r²SCAN with HSE06 band edges predicts that a Sn_{Ga} center in Ga3Ru (P42/mnm) (lattice site 8j, frac. coords. 0.35 0.35 0.27, grown under conditions where the defect forms most readily) has a formation energy with Fermi level at valence band top (charge +1) of -0.08 eV, a formation energy with Fermi level at valence band top (charge 0) of 0.62 eV and a formation energy with Fermi level at valence band top (charge -1) of 1.19 eV.